Simulation summary

compound & symmetry & theory & result \\
\hline
Tl2TiGe3O9 & P63/m & DFT (r2SCAN) & static relative permittivity 28 \\
Sr2Ni5Ge4 & Fmmm & DFT (r2SCAN) & calculated energy gap 0.0 eV \\